1. BiCe3O4Cl4 (Pmm2, orthorhombic): r2SCAN+U m_e* 2.90 m₀
2. PdTeI (P42/mmc): r2SCAN+rVV10 avg. Bader charge (Pd) -0.04 e, avg. Bader charge (Te) 0.26 e, avg. Bader charge (I) -0.23 e